{"formula": "Cs2ZnI4", "sg": "Pnma", "xc": "r²SCAN+rVV10 shifted to the HSE06 gap", "a-axis refractive index at 589 nm": 1.93, "refractive index n along [010] at λ = 589 nm": 1.93, "refractive index along the c axis at 589 nm": 1.91}
{"formula": "Cs2K2OCl2", "sg": "I4/mmm", "xc": "r²SCAN+rVV10 shifted to the HSE06 gap", "no(589 nm)": 1.62, "refractive index along the c axis at 589 nm": 1.77}
{"formula": "Li2AgThCl8", "sg": "P-1", "xc": "r²SCAN+rVV10 shifted to the HSE06 gap", "refractive index for 589 nm light polarised at an angle of 39° to the a-axis": 1.83, "index of refraction at 589 nm along a principal axis tilted 33° from b": 2.20, "RI at 589 nm (35° from the c axis)": 2.15}
{"formula": "CuSe3O9", "sg": "Cc", "xc": "r²SCAN shifted to the HSE06 gap", "refractive index for 589 nm light polarised at an angle of 48° to the a-axis": 1.76, "refractive index n along [010] at λ = 589 nm": 1.80, "RI at 589 nm (13° from the c axis)": 1.88}
{"formula": "C₆H₈CuN₆O₈", "sg": "P2₁/c, monoclinic", "xc": "r²SCAN+rVV10 shifted to the HSE06 gap", "RI at 589 nm (41° from the c axis)": 1.54, "refractive index n along [010] at λ = 589 nm": 1.92, "refractive index for 589 nm light polarised at an angle of 15° to the a-axis": 2.05}
{"formula": "BiB₃S₆", "sg": "P1, triclinic", "xc": "r²SCAN shifted to the HSE06 gap", "index of refraction at 589 nm along a principal axis tilted 18° from b": 3.06, "RI at 589 nm (43° from the c axis)": 3.15, "refractive index for 589 nm light polarised at an angle of 47° to the a-axis": 3.67}
{"formula": "AgLaSrTe₃", "sg": "Pnma, orthorhombic", "xc": "r²SCAN+rVV10 shifted to the HSE06 gap", "a-axis refractive index at 589 nm": 3.18, "refractive index n along [010] at λ = 589 nm": 3.22, "refractive index along the c axis at 589 nm": 3.30}
{"formula": "YCsO₂", "sg": "P6₃/mmc, hexagonal", "xc": "r²SCAN shifted to the HSE06 gap", "no(589 nm)": 1.96, "refractive index along the c axis at 589 nm": 1.92}